First-principles data

| crystal | symmetry | case | experimental value | method | result |
|---|---|---|---|---|---|
| wurtzite magnesium selenide | - | - | - | r2SCAN | ε(0) 6.7 |
| YPd₂P₂ | I4/mmm, no. 139 | - | - | PBE | cell volume per atom 16.7 Å³/atom |
| TiNb₁₀Cu | P4/nmm, no. 129 | - | - | r2SCAN | net magnetization 0.00 μ_B/atom |
| Pt2ZnAl | P4/mmm | - | - | r2SCAN | cell volume per atom 14.2 Å³/atom |
| CaYbF₄ | P4/nmm, no. 129 | - | - | r2SCAN | mass per unit volume 5.79 g/cm3; E_compound − E_competing phases 2 meV atom⁻¹; cohesive energy 5.40 eV per atom |
| Y₃HgN | Pm3̄m, no. 221 | - | - | r2SCAN | mass per unit volume 7.28 g/cm3; cohesive energy 4.61 eV per atom; electronic density of states at the Fermi level N(EF) 0.25 per eV per atom |
| Rb₂AgNiF₅ | P4/mmm, no. 123 | - | - | r2SCAN+U | mass per unit volume 4.86 g/cm3; E_compound − E_competing phases 36 meV atom⁻¹ |
| NaNiMoF₆ | P3̄1c, no. 163 | - | - | r2SCAN+U | mass per unit volume 4.07 g/cm3; E_compound − E_competing phases 15 meV atom⁻¹ |
| NaBiSe₂ | R3̄m, no. 166 | - | - | r2SCAN | net magnetization 0.00 μ_B/atom |
| NbFeSb | F-43m | - | - | PBEsol | cell volume per atom 17.0 Å³/atom |
| Li₃WO₃N | P6₃mc, no. 186 | - | - | r2SCAN | cell volume per atom 11.1 Å³/atom |
| PaNi₂B₂C | I4/mmm, no. 139 | compare: mixture | - | PBE | DFT-PBE atomic volume 10.96 Å³/atom; formation energy ΔEf at the Perdew–Burke–Ernzerhof level -0.509 eV per atom |
| RuWN | P4/nmm, no. 129 | - | - | PET-MAD-S 1.6 (machine-learned potential) | minimum optical phonon frequency ω_min at the Γ point (imaginary modes negative) 77.47 cm^-1 |
| Nb₂PtSe₆ | C2/m, no. 12 | - | - | r2SCAN+D4 | net magnetization 0.00 μ_B/atom |
| potassium perchlorate (KClO₄) | C2/c, no. 15 | - | KClO4 (rhombic, Pnma): density 2.52 g/cm³ (283 K) | r2SCAN | mass per unit volume 2.61 g/cm3; cohesive energy 2.98 eV per atom |
| beryllium tungstate (BeWO₄) | I4₁/amd, no. 141 | - | - | r2SCAN | computed EP at the smallest direct gap 0.11 eV |
| KNi2P | P63/mmc | - | - | r2SCAN | computed energy gap 0.00 eV |
| Th3Sb | Pm-3m | - | - | PBE | E_f -0.38 eV per atom |
| MoVC | P3m1, no. 156 | - | - | PBEsol | bulk resistivity × MFP, directional mean 9.546 10⁻¹⁶ Ω m²; basal-plane ρλ 10.51 10⁻¹⁶ Ω m²; product of resistivity and electron mean free path along the c direction 8.071 10⁻¹⁶ Ω m²; polycrystalline Poisson's ratio ν (Hill average) 0.251; isotropic aggregate VP 7.808 km s⁻¹; aggregate shear-wave velocity VS 4.502 km s⁻¹ |
| K2RhC6Sb2 | P-3m1 | - | - | r2SCAN+rVV10 | cell volume per atom 18.0 Å³/atom |
| alpha-cesium chloride | Pm3̄m, no. 221 | - | density 3.99 g/cm³ (CsCl structure, 295 K), cohesive energy 648 kJ/mol (heats of formation) | r2SCAN+rVV10 | mass per unit volume 4.10 g/cm3; E_compound − E_competing phases -361 meV atom⁻¹; cohesive energy 3.39 eV per atom |
| ThZr2O6 | C2/c | - | - | DD-r2SCANH with spin-orbit coupling | lowest direct band-to-band transition energy minus band gap in DD-r2SCANH 0.20 eV |
| Si₃Cl₄F₄ | Cc, no. 9 | - | - | r2SCAN+rVV10 with independent particles and HSE06's gap, at 589 nm | optical birefringence at λ = 589 nm (provided ħω is below the direct bandgap) 0.213; refractive index at 589 nm (for photon energies below the direct gap) 1.76 |
| InAl2N3 | Cmc21 | - | - | SevenNet-l3i5 (machine-learned potential) | cell volume per atom 12.2 Å³/atom |